First-principles data

| Compound | Symmetry | Method | Result | observed |
|---|---|---|---|---|
| FeNi2 | C2/m | r²SCAN | distance to the convex hull 62 meV per atom; cohesive energy (E_coh) 4.72 eV/atom; DOS at EF 0.82 per eV per atom; γ_band 5.76 mJ/(mol K²); crystallographic density Dx 8.72 g cm⁻³ | FeNi2 (awaruite, Pm-3m): density = 8.1 g/cm³ (natural mineral, specific gravity, minor Co, S and SiO2) |
| TcWTi | Cmcm | r²SCAN | distance to the convex hull 0.0 meV per atom; cohesive energy (E_coh) 6.71 eV/atom; DOS at EF 0.41 per eV per atom; γ_band 2.91 mJ/(mol K²); crystallographic density Dx 11.97 g cm⁻³; formation energy per atom including spin-orbit coupling -0.397 eV/atom | - |
| U3Pb2Se8 | C2/m | r2SCAN+rVV10 | distance to the convex hull 88 meV per atom; cohesive energy (E_coh) 4.70 eV/atom; DOS at EF 0.39 per eV per atom; γ_band 11.8 mJ/(mol K²); crystallographic density Dx 7.03 g cm⁻³; formation energy per atom including spin-orbit coupling -1.142 eV/atom | - |
| Bi4SnIn6 | P-6m2 | r2SCAN+rVV10 | distance to the convex hull 139 meV per atom; cohesive energy (E_coh) 2.57 eV/atom; DOS at EF 0.44 per eV per atom; γ_band 11.3 mJ/(mol K²); crystallographic density Dx 8.46 g cm⁻³; formation energy per atom including spin-orbit coupling 0.100 eV/atom | - |